DFT-PBEsol run on La-In compound La2In [P6_3/mmc], (0001) slab finished: surface energy = 0.9 J/m2
DFT (LDA) run on hafnium sulfide (HfS) [I4_1md], (110) slab, 13.1 Å thick film finished: work function = 3.0 eV
DFT-r2SCAN run on La-Mg-Rh compound LaMg3Rh8 [R3m] finished: resistivity times mean free path along worst axis = 12.1 ×10⁻¹⁶ Ω m²
HISS run on lead oxide (PbO2) [C2/m], (110) slab, 8.8 Å thick film (remark: doubtful: it includes the strain energy of another functional's geometry) finished: surface energy = 1.2 J/m2